At the G₀W₀@r2SCAN (with r2SCAN's spin-orbit coupling added) level, Zn2AlSbSe2 (No. 21) shows a calculated direct bandgap E_g,dir (G0W0 with SOC) of 1.72 eV and a calculated difference between the direct and fundamental band gaps (G0W0+SOC) of 0.00 eV. At the G₀W₀@r2SCAN (with r2SCAN's spin-orbit coupling added) level, Ba6Ga2O8(O2) (No. 87) shows a calculated direct bandgap E_g,dir (G0W0 with SOC) of 4.77 eV and a calculated difference between the direct and fundamental band gaps (G0W0+SOC) of 0.09 eV. According to G₀W₀@r2SCAN (with r2SCAN's spin-orbit coupling added), scheelite-type CaMoO4 (No. 88) has a calculated direct bandgap E_g,dir (G0W0 with SOC) of 5.67 eV and a calculated difference between the direct and fundamental band gaps (G0W0+SOC) of 0.00 eV. According to G₀W₀@r2SCAN (with r2SCAN's spin-orbit coupling added), AgMg2InTe4 (No. 121) has a calculated direct bandgap E_g,dir (G0W0 with SOC) of 2.20 eV and a calculated difference between the direct and fundamental band gaps (G0W0+SOC) of 0.00 eV. At the G₀W₀@r2SCAN (with r2SCAN's spin-orbit coupling added) level, NaLaCd2Te2S2 (R-3m) shows a calculated direct bandgap E_g,dir (G0W0 with SOC) of 2.56 eV and a calculated difference between the direct and fundamental band gaps (G0W0+SOC) of 0.00 eV. According to G₀W₀@r2SCAN (with r2SCAN's spin-orbit coupling added), GaAl2N3 (No. 36) has a calculated direct bandgap E_g,dir (G0W0 with SOC) of 5.37 eV and a calculated difference between the direct and fundamental band gaps (G0W0+SOC) of 0.00 eV. At the G₀W₀@r2SCAN (with r2SCAN's spin-orbit coupling added) level, Mg3Nb6O11 (No. 164) shows a calculated direct bandgap E_g,dir (G0W0 with SOC) of 1.66 eV and a calculated difference between the direct and fundamental band gaps (G0W0+SOC) of 0.47 eV.